DFT results

At the r2SCAN+rVV10 level, Zn2In2Se5 in Pc shows a unit-cell volume (36 atoms) of 911.2 Å³.